First-principles data

1. CoO2 in #62: r²SCAN modulus of elasticity in shear 94 GPa, Young's modulus 235 GPa
2. Zr2FePd in #123: r²SCAN modulus of elasticity in shear 36.7 GPa, Young's modulus 101 GPa, ν 0.37, calculated density 8.12 g cm⁻³, bulk modulus under hydrostatic loading 131 GPa, elastic anisotropy index Aᵁ 0.37